compound; space group; method; bulk modulus [GPa]
Na₄InSbO₆; C2; DFT (r2SCAN); 90
GeVO₂; R3̄m; DFT (r2SCAN); 127
BaSrYTaO₆; P4₂/n; DFT (r2SCAN); 149
ordered Mg₀.₂₅Zn₀.₇₅S; P4̄3m; hybrid DFT (HSE06); 71